Simulation summary

LiSrSb [P-6m2]; DFT (LDA); density 4.49 g/cm3